formula; space group; system; theory; remark; result
LaAlO3/BiAlO3 interface, strained to LSAT (001); -; -; a dielectric-dependent hybrid with spin–orbit coupling; -; "valence band step from the second layer to the first layer -0.526 eV; calculated E_g(first layer) 5.449 eV; calculated E_g(second layer) 2.878 eV"
Ba2OTe; P4/nmm; -; r2SCAN meta-GGA; -; "r2SCAN phonon thermal conductivity in the a direction at 300 K from Boltzmann transport theory 3.14 W/m-K; r2SCAN lattice thermal conductivity κ_L in the b direction at 300 K from the phonon Boltzmann equation 3.14 W/m-K; κ_L,c(300 K) from DFT (r2SCAN) + phonon BTE 1.39 W/m-K; phonon mean free path at 50% cumulative lattice thermal conductivity at 300 K (BTE, r2SCAN) 15.1 nm; κ_L (avg., isotopically pure, 300 K, r2SCAN-BTE) 2.58 W/m-K; four-phonon scattering rate of heat-carrying phonons normalized to their total rate at 300 K (Boltzmann equation, r2SCAN functional) 16.9 %"
La2Na3ScSe6; C2/m; -; r2SCAN+rVV10; -; "average Na Bader charge 0.86 e; average La Bader charge 1.83 e; average Sc Bader charge 1.83 e; average Se Bader charge -1.35 e"
Au12Ba2Pd5; R-3m; -; r2SCAN meta-GGA; -; DOS at the Fermi level 0.29 per eV per atom
Mo2O7Zn; P2_1; CB electrons; HSE06 with spin–orbit coupling; The electrons are so heavy that they may hop rather than move in bands, which the calculation assumes; "S at carrier concentration 1e+18 cm⁻³ and T = 900 K -857 μV/K; S at carrier concentration 1e+19 cm⁻³ and T = 900 K -658 μV/K; S at carrier concentration 1e+20 cm⁻³ and T = 900 K -460 μV/K; S at carrier concentration 1e+21 cm⁻³ and T = 900 K -262 μV/K"
Ba2CeO6Ta; C2/m; -; r2SCAN+U; -; "average volume of barium atoms by Bader partitioning 23.6 Å^3; average volume of cerium atoms by Bader partitioning 17.0 Å^3; average volume of tantalum atoms by Bader partitioning 9.0 Å^3; average volume of oxygen atoms by Bader partitioning 14.4 Å^3"
Ba2Pt4AgSb3; P-4m2; -; r2SCAN meta-GGA; -; "5p orbital population per Ba atom (occupied states) 6.0; centre of gravity of the occupied Ba 5p states with respect to the Fermi energy -13.39 eV; 5d orbital population per Pt atom (occupied states) 9.2; centre of gravity of the occupied Pt 5d states with respect to the Fermi energy -3.14 eV; 4d orbital population per Ag atom (occupied states) 9.9; centre of gravity of the occupied Ag 4d states with respect to the Fermi energy -4.56 eV"
MgMn2S4; P2/m; -; r2SCAN meta-GGA; -; asymptotic Curie temperature 76 K